{"formula": "CaLaZn4", "sg": "Immm", "xc": "r²SCAN", "absorption of a small sphere in water (400 to 700 nm) [μm²/μm³]": 31, "absorption of a small sphere in water (700 to 1350 nm) [μm²/μm³]": 3.8}
{"formula": "Ge(SO4)2", "sg": "C2/c", "case": "neutral missing germanium atom, at the Ge-rich extreme", "xc": "r2SCAN+rVV10", "change of net moment [μB]": 0.0}
{"formula": "GeSiO4", "sg": "P3121", "case": "electrons", "xc": "HSE06 + SOC", "highest power factor over relaxation time (300 K) [×10¹⁰ W/(m K² s)]": 2.9, "highest power factor over relaxation time (600 K) [×10¹⁰ W/(m K² s)]": 8.1, "highest power factor over relaxation time (900 K) [×10¹⁰ W/(m K² s)]": 14}
{"formula": "Sm3TiSb5", "sg": "P63/mcm", "xc": "r2SCAN+rVV10", "electrons per atom (filled shells, Sm 5d)": 2.2, "electrons per atom (filled shells, Ti 3d)": 2.9, "band centre from the Fermi level (filled shells, Ti 3d) [eV]": -1.96, "electrons per atom (filled shells, Sb 5s)": 1.6, "band centre from the Fermi level (filled shells, Sb 5s) [eV]": -9.50, "electrons per atom (filled shells, Sb 5p)": 3.6}
{"formula": "Pd5Pt2Al", "sg": "Pbam", "xc": "r²SCAN", "electrons per atom (filled shells, Pd 4d)": 9.3, "band centre from the Fermi level (filled shells, Pd 4d) [eV]": -2.77, "electrons per atom (filled shells, Pt 5d)": 9.0, "band centre from the Fermi level (filled shells, Pt 5d) [eV]": -3.05, "electrons per atom (filled shells, Al 3p)": 2.0, "band centre from the Fermi level (filled shells, Al 3p) [eV]": -4.24}
{"formula": "Al2GeI8", "sg": "C2/m", "xc": "r2SCAN+rVV10", "shear modulus [GPa]": 5, "Young's modulus [GPa]": 14}
{"formula": "SrBi2O4", "sg": "C2/m", "case": "temperature: 300 K", "xc": "r2SCAN+rVV10", "median speed (heat carriers along the worst direction) [km/s]": 1.1, "median lifetime (heat carriers along the worst direction) [ps]": 26}
{"formula": "delafossite PdCrO2", "xc": "r2SCANh", "formation energy [eV per atom]": -1.75}
{"formula": "Ba2BiTaO6", "sg": "R-3", "case": "conduction-band electrons", "xc": "HSE06 + SOC", "Seebeck coefficient at 600 K (doping 1e+18 per cm³) [μV/K]": -621, "Seebeck coefficient at 600 K (doping 1e+19 per cm³) [μV/K]": -424, "Seebeck coefficient at 600 K (doping 1e+20 per cm³) [μV/K]": -236, "Seebeck coefficient at 600 K (doping 1e+21 per cm³) [μV/K]": -95}
{"formula": "HoFe2Ge2(001)", "sg": "I4/mmm", "case": "terminated by half a layer of Ho over Ge", "xc": "r²SCAN", "remark": "4f moments left out", "moment within spheres of topmost atoms (Fe) [μB]": 2.74}
{"formula": "Zr2GeC MAX phase", "sg": "P6_3/mmc", "xc": "r²SCAN", "mean Bader charge (Zr) [e]": 1.68, "mean Bader charge (Ge) [e]": -1.17, "mean Bader charge (C) [e]": -2.18}
{"formula": "CsRb2Bi2Cl9", "sg": "P-3m1", "xc": "r2SCAN+rVV10", "electrons per atom (filled shells, Bi 6p)": 1.9, "electrons per atom (filled shells, Cl 3p)": 5.5, "band centre from the valence band top (filled shells, Cl 3p) [eV]": -2.05}
{"formula": "SnW2O8", "sg": "P2/c", "xc": "r²SCAN", "static dielectric constant": 13.1}
{"formula": "PtBi2", "sg": "Pnnm", "xc": "r2SCAN+rVV10", "interband ε2 (3 eV)": 15, "interband ε2 (5 eV)": 6.6}
{"formula": "cubic AlP (110) on top of rhombohedral ZnSnF6 (01-12)", "xc": "r2SCAN+rVV10", "work of separation [J/m²]": 1.05, "shortest distance across [Å]": 1.79, "interface dipole [eV]": -1.42}
{"formula": "Ba5Ge3O", "sg": "P4/ncc", "xc": "r2SCAN+rVV10", "remark": "the magnetic order is undecided", "largest atomic moment [μB]": 0.12, "magnetisation [T]": 0.06, "size of the spin polarisation at Fermi level [%]": 15}
{"formula": "Mg2CrH6", "sg": "C2/c", "xc": "r²SCAN", "net magnetic moment [μB per atom]": 0.22}
{"formula": "Sr6MgPd", "sg": "Amm2", "xc": "r²SCAN", "remark": "metallic, and in good metals electrons carry most of the heat", "bulk over shear modulus": 2.24, "longitudinal sound speed [km/s]": 2.73, "transverse sound speed [km/s]": 1.44, "mean sound speed [km/s]": 1.61, "Debye temperature [K]": 135, "minimum lattice thermal conductivity [W/(m K)]": 0.25}
{"formula": "CaCuNiF6", "sg": "P42nm", "xc": "r2SCAN+U", "formation energy [eV per atom]": -2.76}
{"formula": "HgP2", "sg": "P6_3/mmc", "xc": "r²SCAN", "remark": "doubtful: it relaxed to a cell whose proportions differ from the given one's by over 8%", "formation energy [eV per atom]": 0.03}
{"formula": "Ca2LaZn", "sg": "I4/mmm", "xc": "r2SCAN+rVV10", "formation energy [eV per atom]": -0.15}
{"formula": "Cu2HgSiS2Se2", "sg": "Fmm2", "xc": "rMS-RPBEl", "hole mass (harmonic mean over directions) [m_e]": 0.359}
{"formula": "Nb4O5(100)", "sg": "P4_2/nmc", "case": "terminated by NbO2 over Nb2O, from the bulk band edges", "xc": "r²SCAN", "surface electron affinity [eV]": 3.89}
{"formula": "Sn4N", "sg": "Cmmm", "xc": "r²SCAN", "remark": "without LO-TO splitting", "highest zone-center phonon frequency [cm⁻¹]": 188}
{"formula": "NaBiO2", "sg": "C2/c", "xc": "Meep, on r2SCAN+rVV10 with the gap of HSE06", "wire-grid extinction ratio at 193 nm [dB]": 31.6, "wire-grid transmittance at 193 nm [%]": 27}
{"formula": "NaCl-type TmAs", "xc": "HSE06+D3", "lattice constant a [Å]": 5.630, "experiment": "a = 5.711 Å (NaCl type)"}
{"formula": "TlPa2Cl8", "sg": "P-1", "xc": "r2SCAN+rVV10", "site moments (Pa) [μB]": 1.33}
{"formula": "β-Ga2O3", "sg": "C2/m", "case": "S on O's site next to a vacancy of O", "xc": "r²SCAN", "binding energy (positive if they attract) (S_O(+2) + v_O(+2) → S_O–v_O(+4)) [eV]": -0.28, "binding energy (positive if they attract) (S_O(0) + v_O(+2) → S_O–v_O(+2)) [eV]": 0.57, "binding energy (positive if they attract) (S_O(0) + v_O(0) → S_O–v_O(0)) [eV]": 0.07}
{"formula": "Ba2In2Sn5", "sg": "P4/mmm", "xc": "r²SCAN", "reflectance (450 nm) [%]": 64, "reflectance (550 nm) [%]": 66, "reflectance (633 nm) [%]": 72, "reflectance (650 nm) [%]": 73}
{"formula": "Mg30ZnFeO32", "sg": "P4/mmm", "xc": "r2SCAN+U", "rms displacement at 298 K (Mg, c) [Å]": 0.063, "rms displacement at 298 K (Mg, perpendicular to c) [Å]": 0.063, "rms displacement at 298 K (Zn, c) [Å]": 0.066, "rms displacement at 298 K (Zn, perpendicular to c) [Å]": 0.067, "rms displacement at 298 K (Fe, c) [Å]": 0.061, "rms displacement at 298 K (Fe, perpendicular to c) [Å]": 0.059}
{"formula": "InSeI", "sg": "P3m1", "xc": "r2SCAN+rVV10", "field gradient Vzz (I) [×10²¹ V/m²]": 2.81, "field gradient's asymmetry (I)": 0.00, "quadrupole coupling size (I) [MHz]": 46.8, "highest NQR line (I) [MHz]": 14.0}
{"formula": "MgSn4", "sg": "I4/mmm", "xc": "r²SCAN", "volume [Å³ per atom]": 29.3}